DFT results

Task: estimate the r2SCAN meta-GGA result for Ti12CoIn3 (P4/mmm).
Answer: 3d-projected local density of states at the Fermi level per eV per titanium atom 0.82, 3d-projected local density of states at the Fermi level per eV per cobalt atom 0.27, 5s-projected local density of states at the Fermi level per eV per indium atom 0.015 and 5p-projected local density of states at the Fermi level per eV per indium atom 0.16

Q: What does r²SCAN+rVV10 give for La6Co2Pt (P-31m)?
A: The 5d-projected local density of states at the Fermi level per eV per lanthanum atom is 0.97, the 4f-projected local density of states at the Fermi level per eV per lanthanum atom is 0.078, the 3d-projected local density of states at the Fermi level per eV per cobalt atom is 0.23 and the 5d-projected local density of states at the Fermi level per eV per platinum atom is 0.053.

Task: estimate the r2SCAN meta-GGA result for GdOsB₄ (Pbam).
Answer: 5d-projected local density of states at the Fermi level per eV per gadolinium atom 0.14, 4f-projected local density of states at the Fermi level per eV per gadolinium atom 0.029, 5d-projected local density of states at the Fermi level per eV per osmium atom 0.34 and 2p-projected local density of states at the Fermi level per eV per boron atom 0.070

Q: What does r2SCAN meta-GGA give for FePd₁₄Al (P4/mmm)?
A: The 3d-projected local density of states at the Fermi level per eV per iron atom is 0.64, the 4d-projected local density of states at the Fermi level per eV per palladium atom is 0.93 and the 3p-projected local density of states at the Fermi level per eV per aluminum atom is 0.22.

Q: What does r2SCAN meta-GGA give for InRh₂Te₃ (P3̄m1)?
A: The 5s-projected local density of states at the Fermi level per eV per indium atom is 0.15, the 5p-projected local density of states at the Fermi level per eV per indium atom is 0.24, the 4d-projected local density of states at the Fermi level per eV per rhodium atom is 0.62, the 5s-projected local density of states at the Fermi level per eV per tellurium atom is 0.018 and the 5p-projected local density of states at the Fermi level per eV per tellurium atom is 0.67.

Q: What does r2SCAN meta-GGA give for CaSc5In6 (Immm)?
A: The 3d-projected local density of states at the Fermi level per eV per calcium atom is 0.29, the 3d-projected local density of states at the Fermi level per eV per scandium atom is 0.90, the 5s-projected local density of states at the Fermi level per eV per indium atom is 0.037 and the 5p-projected local density of states at the Fermi level per eV per indium atom is 0.16.

Q: What does r2SCAN meta-GGA give for Au5AlBi (P4/mmm)?
A: The 5d-projected local density of states at the Fermi level per eV per gold atom is 0.091, the 3p-projected local density of states at the Fermi level per eV per aluminum atom is 0.39, the 6s-projected local density of states at the Fermi level per eV per bismuth atom is 0.019 and the 6p-projected local density of states at the Fermi level per eV per bismuth atom is 0.60.

Task: estimate the r2SCAN meta-GGA result for Na₁₄Ba₁₄CaN₆ (Fm3̄m).
Answer: 5d-projected local density of states at the Fermi level per eV per barium atom 0.45, 3d-projected local density of states at the Fermi level per eV per calcium atom 0.018 and 2p-projected local density of states at the Fermi level per eV per nitrogen atom 0.11